Task: estimate the HSE06 with spin–orbit coupling result for electrons in Cd3BeTe4 (I-42m).
Answer: highest power factor over relaxation time (with a coefficient of at least 100 microvolt per K, 600 K) 3.8 ×10¹⁰ W/(m K² s) and highest power factor over relaxation time (with a coefficient of at least 100 microvolt per K, 900 K) 8.9 ×10¹⁰ W/(m K² s)

Q: What does HSE06 with spin–orbit coupling give for hole transport in InAl2Sb3 (Cc)?
A: The highest power factor over relaxation time (300 K) is 5.6 ×10¹⁰ W/(m K² s), the highest power factor over relaxation time (600 K) is 15 ×10¹⁰ W/(m K² s) and the highest power factor over relaxation time (900 K) is 30 ×10¹⁰ W/(m K² s).

Task: estimate the r2SCAN with spin–orbit coupling result for hole transport in ZnTaO3F (P-1).
Answer: highest power factor over relaxation time (300 K) 12 ×10¹⁰ W/(m K² s), highest power factor over relaxation time (600 K) 19 ×10¹⁰ W/(m K² s) and highest power factor over relaxation time (900 K) 21 ×10¹⁰ W/(m K² s)

Task: estimate the r2SCAN with spin–orbit coupling result for electrons as charge carriers in Ga5As2PS3 (Pmm2).
Answer: highest power factor over relaxation time (with a coefficient of at least 100 microvolt per K, 300 K) 3.6 ×10¹⁰ W/(m K² s), highest power factor over relaxation time (with a coefficient of at least 100 microvolt per K, 600 K) 14 ×10¹⁰ W/(m K² s) and highest power factor over relaxation time (with a coefficient of at least 100 microvolt per K, 900 K) 36 ×10¹⁰ W/(m K² s)

Q: What does HSE06 with spin–orbit coupling give for electrons as charge carriers in SeS (P1)?
A: The highest power factor over relaxation time (with a coefficient of at least 100 microvolt per K, 300 K) is 11 ×10¹⁰ W/(m K² s).

Q: What does HSE06 with spin–orbit coupling give for holes in CsCa(CO3)F (P-62m) (remark: The holes are so heavy that they may hop rather than move in bands, which the calculation assumes)?
A: The highest power factor over relaxation time (300 K) is 4.7 ×10¹⁰ W/(m K² s), the highest power factor over relaxation time (600 K) is 3.8 ×10¹⁰ W/(m K² s) and the highest power factor over relaxation time (900 K) is 2.8 ×10¹⁰ W/(m K² s).

Q: What does HSE06 with spin–orbit coupling give for hole transport in LaY7O12 (C2/c)?
A: The highest power factor over relaxation time (300 K) is 13 ×10¹⁰ W/(m K² s), the highest power factor over relaxation time (600 K) is 16 ×10¹⁰ W/(m K² s) and the highest power factor over relaxation time (900 K) is 17 ×10¹⁰ W/(m K² s).

Q: What does r2SCAN with spin–orbit coupling give for electrons as charge carriers in CaTiN2 (Pmmn) (remark: The undoped crystal's own electrons and holes change the coefficient by 10 μV/K or more up to 10¹⁸ per cm³ at 900 K, and the second set's often at heavier doping and lower temperature too. Those values hang on the gap, and on giving electrons and holes the same relaxation time. r2SCAN usually makes a gap too narrow. HSE06 gives these bands a gap of 1.84 eV)?
A: The highest power factor over relaxation time (300 K) is 7.4 ×10¹⁰ W/(m K² s), the highest power factor over relaxation time (600 K) is 14 ×10¹⁰ W/(m K² s) and the highest power factor over relaxation time (900 K) is 19 ×10¹⁰ W/(m K² s).

Q: What does HSE06 with spin–orbit coupling give for holes in Ba3SrTa2O9 (P63/mmc)?
A: The highest power factor over relaxation time (300 K) is 6.2 ×10¹⁰ W/(m K² s), the highest power factor over relaxation time (600 K) is 12 ×10¹⁰ W/(m K² s) and the highest power factor over relaxation time (900 K) is 16 ×10¹⁰ W/(m K² s).

Q: What does HSE06 with spin–orbit coupling give for electrons as charge carriers in ordered CdTe0.875Se0.125 (F-43m)?
A: The highest power factor over relaxation time (300 K) is 1.3 ×10¹⁰ W/(m K² s), the highest power factor over relaxation time (600 K) is 3.4 ×10¹⁰ W/(m K² s) and the highest power factor over relaxation time (900 K) is 6.2 ×10¹⁰ W/(m K² s).

Task: estimate the HSE06 with spin–orbit coupling result for electrons as charge carriers in Ba2Cu2ZrS5 (C2/m).
Answer: highest power factor over relaxation time (300 K) 5.7 ×10¹⁰ W/(m K² s), highest power factor over relaxation time (600 K) 16 ×10¹⁰ W/(m K² s) and highest power factor over relaxation time (900 K) 24 ×10¹⁰ W/(m K² s)

Task: estimate the HSE06 with spin–orbit coupling result for electrons as charge carriers in BaSbSe2F (P-1).
Answer: highest power factor over relaxation time (with a coefficient of at least 100 microvolt per K, 300 K) 6.1 ×10¹⁰ W/(m K² s) and highest power factor over relaxation time (with a coefficient of at least 100 microvolt per K, 600 K) 25 ×10¹⁰ W/(m K² s)